Sc4SiPSe2 in P2/m / r2SCAN / 4p orbital population per Se atom (occupied states): 4.8 / mean energy of the filled selenium 4p states measured from the Fermi level: -4.55 eV
Au₂KCs₃H₆ in P3̄m1, no. 164 / r²SCAN+rVV10 / 5p orbital population per Cs atom (occupied states): 6.0 / VBM-referenced center of mass of the occupied Cs 5p partial DOS: -8.75 eV / 3p orbital population per K atom (occupied states): 6.0 / VBM-referenced center of mass of the occupied K 3p partial DOS: -14.20 eV / 5d orbital population per Au atom (occupied states): 9.8 / VBM-referenced center of mass of the occupied Au 5d partial DOS: -3.31 eV
Fe₃La₂B₅ in C2, no. 5 / r2SCAN / 5d orbital population per La atom (occupied states): 2.2 / mean energy of the filled lanthanum 5d states measured from the Fermi level: -2.90 eV / 4f orbital population per La atom (occupied states): 0.2 / mean energy of the filled lanthanum 4f states measured from the Fermi level: -2.15 eV / 3d orbital population per Fe atom (occupied states): 6.8 / mean energy of the filled iron 3d states measured from the Fermi level: -2.45 eV
Ti5Nb5Ge6 in Amm2 / r2SCAN / 3d orbital population per Ti atom (occupied states): 3.0 / mean energy of the filled titanium 3d states measured from the Fermi level: -1.72 eV / 4d orbital population per Nb atom (occupied states): 4.3 / mean energy of the filled niobium 4d states measured from the Fermi level: -2.17 eV / 4s orbital population per Ge atom (occupied states): 1.3 / mean energy of the filled germanium 4s states measured from the Fermi level: -9.36 eV
Sr2LaRh4Sn3 in P-4m2 / r2SCAN / 5s orbital population per Sn atom (occupied states): 1.4 / mean energy of the filled tin 5s states measured from the Fermi level: -7.81 eV / 5p orbital population per Sn atom (occupied states): 2.9 / mean energy of the filled tin 5p states measured from the Fermi level: -2.85 eV
PdEuSi in P2₁3, no. 198 / r2SCAN / 5d orbital population per Eu atom (occupied states): 1.5 / mean energy of the filled europium 5d states measured from the Fermi level: -2.64 eV / 4f orbital population per Eu atom (occupied states): 6.8 / mean energy of the filled europium 4f states measured from the Fermi level: -0.28 eV / 4d orbital population per Pd atom (occupied states): 9.2 / mean energy of the filled palladium 4d states measured from the Fermi level: -3.87 eV
Au₃Ni₂Ti₃ in P6̄2m, no. 189 / r2SCAN / 3d orbital population per Ti atom (occupied states): 2.9 / mean energy of the filled titanium 3d states measured from the Fermi level: -2.24 eV / 3d orbital population per Ni atom (occupied states): 8.8 / mean energy of the filled nickel 3d states measured from the Fermi level: -2.47 eV / 5d orbital population per Au atom (occupied states): 9.6 / mean energy of the filled gold 5d states measured from the Fermi level: -5.33 eV
Mn₂EuO₃ in P3̄m1, no. 164 / r²SCAN+U / 5d orbital population per Eu atom (occupied states): 1.2 / mean energy of the filled europium 5d states measured from the Fermi level: -4.77 eV / 4f orbital population per Eu atom (occupied states): 6.8 / mean energy of the filled europium 4f states measured from the Fermi level: -0.42 eV / 3d orbital population per Mn atom (occupied states): 5.2 / mean energy of the filled manganese 3d states measured from the Fermi level: -4.35 eV
ZnRuLa₄ in F4̄3m, no. 216 / r2SCAN / 5d orbital population per La atom (occupied states): 2.3 / mean energy of the filled lanthanum 5d states measured from the Fermi level: -1.43 eV / 4f orbital population per La atom (occupied states): 0.2 / mean energy of the filled lanthanum 4f states measured from the Fermi level: -1.31 eV / 4d orbital population per Ru atom (occupied states): 7.3 / mean energy of the filled ruthenium 4d states measured from the Fermi level: -2.14 eV
SnCrBeF₆ in P1, no. 1 / r²SCAN+U+rVV10 / 3d orbital population per Cr atom (occupied states): 4.3 / VBM-referenced center of mass of the occupied Cr 3d partial DOS: -1.41 eV / 5s orbital population per Sn atom (occupied states): 1.7 / VBM-referenced center of mass of the occupied Sn 5s partial DOS: -4.58 eV / 5p orbital population per Sn atom (occupied states): 0.8 / VBM-referenced center of mass of the occupied Sn 5p partial DOS: -5.43 eV
CdF₂·2H₂O in C2/m, no. 12 / r²SCAN+rVV10 / 4d orbital population per Cd atom (occupied states): 10 / VBM-referenced center of mass of the occupied Cd 4d partial DOS: -5.07 eV / 2p orbital population per O atom (occupied states): 5.1 / VBM-referenced center of mass of the occupied O 2p partial DOS: -2.97 eV / 1s orbital population per H atom (occupied states): 0.3 / VBM-referenced center of mass of the occupied H 1s partial DOS: -6.22 eV
Co₂As₂O₇ in Cm, no. 8 / r²SCAN+U / 3d orbital population per Co atom (occupied states): 7.2 / VBM-referenced center of mass of the occupied Co 3d partial DOS: -2.31 eV / 4s orbital population per As atom (occupied states): 0.5 / VBM-referenced center of mass of the occupied As 4s partial DOS: -9.52 eV / 4p orbital population per As atom (occupied states): 1.2 / VBM-referenced center of mass of the occupied As 4p partial DOS: -5.75 eV
TiMnRuSb in F-43m / r2SCAN / 5s orbital population per Sb atom (occupied states): 1.4 / VBM-referenced center of mass of the occupied Sb 5s partial DOS: -11.53 eV / 5p orbital population per Sb atom (occupied states): 3.4 / VBM-referenced center of mass of the occupied Sb 5p partial DOS: -5.34 eV
ReCsO₄ in Pnma, no. 62 / r2SCAN / 5p orbital population per Cs atom (occupied states): 6.0 / VBM-referenced center of mass of the occupied Cs 5p partial DOS: -4.90 eV / 5d orbital population per Re atom (occupied states): 3.9 / VBM-referenced center of mass of the occupied Re 5d partial DOS: -3.61 eV / 2p orbital population per O atom (occupied states): 4.7 / VBM-referenced center of mass of the occupied O 2p partial DOS: -1.49 eV
SrNi2Sn2O7 in I4/mmm / r²SCAN+U / 2p orbital population per O atom (occupied states): 5.2 / VBM-referenced center of mass of the occupied O 2p partial DOS: -2.57 eV
Sn₂AgPt₉ in P4/mmm, no. 123 / r2SCAN / 5d orbital population per Pt atom (occupied states): 9.0 / mean energy of the filled platinum 5d states measured from the Fermi level: -3.19 eV / 4d orbital population per Ag atom (occupied states): 9.8 / mean energy of the filled silver 4d states measured from the Fermi level: -4.20 eV / 5s orbital population per Sn atom (occupied states): 1.4 / mean energy of the filled tin 5s states measured from the Fermi level: -8.12 eV
PtZn2 in Immm / r2SCAN / 5d orbital population per Pt atom (occupied states): 9.3 / mean energy of the filled platinum 5d states measured from the Fermi level: -3.69 eV / 3d orbital population per Zn atom (occupied states): 10 / mean energy of the filled zinc 3d states measured from the Fermi level: -7.77 eV
PtMg in P4/mmm, no. 123 / r2SCAN / 5d orbital population per Pt atom (occupied states): 9.4 / mean energy of the filled platinum 5d states measured from the Fermi level: -3.32 eV
HfFeGa5 in P4/mmm / r2SCAN / 4p orbital population per Ga atom (occupied states): 2.1 / mean energy of the filled gallium 4p states measured from the Fermi level: -4.34 eV
AgPS₃ in C2/m, no. 12 / r2SCAN / 4d orbital population per Ag atom (occupied states): 9.9 / VBM-referenced center of mass of the occupied Ag 4d partial DOS: -2.87 eV / 3p orbital population per P atom (occupied states): 2.8 / 3p orbital population per S atom (occupied states): 4.5 / VBM-referenced center of mass of the occupied S 3p partial DOS: -3.10 eV
Sb₈S₃ in R3̄m, no. 166 / r²SCAN+rVV10 / 5s orbital population per Sb atom (occupied states): 1.8 / mean energy of the filled antimony 5s states measured from the Fermi level: -9.28 eV / 5p orbital population per Sb atom (occupied states): 3.0 / mean energy of the filled antimony 5p states measured from the Fermi level: -3.69 eV / 3p orbital population per S atom (occupied states): 4.6 / mean energy of the filled sulfur 3p states measured from the Fermi level: -3.91 eV
LiCaLaS3 in Pnma / r2SCAN / 5d orbital population per La atom (occupied states): 1.8 / 4f orbital population per La atom (occupied states): 0.2 / VBM-referenced center of mass of the occupied La 4f partial DOS: -1.23 eV / 3p orbital population per S atom (occupied states): 5.1 / VBM-referenced center of mass of the occupied S 3p partial DOS: -1.70 eV
C₂₄H₁₂I₄N₂ in P1̄, no. 2 / r²SCAN+rVV10 / 2p orbital population per C atom (occupied states): 2.7 / VBM-referenced center of mass of the occupied C 2p partial DOS: -5.54 eV / 1s orbital population per H atom (occupied states): 0.7 / VBM-referenced center of mass of the occupied H 1s partial DOS: -6.66 eV / 2p orbital population per N atom (occupied states): 3.3 / VBM-referenced center of mass of the occupied N 2p partial DOS: -4.36 eV
Cu₂BS₃ in Cmc2₁, no. 36 / r2SCAN / 3d orbital population per Cu atom (occupied states): 9.6 / mean energy of the filled copper 3d states measured from the Fermi level: -2.29 eV / 2p orbital population per B atom (occupied states): 2.3 / 3p orbital population per S atom (occupied states): 4.6 / mean energy of the filled sulfur 3p states measured from the Fermi level: -4.08 eV